- CaScO(BO3) (Pnma): NEVPT2 E(⁴T_2) of Cr³⁺ 1.98 eV, position of the Cr³⁺ ⁴T_1(⁴F) absorption band 3.00 eV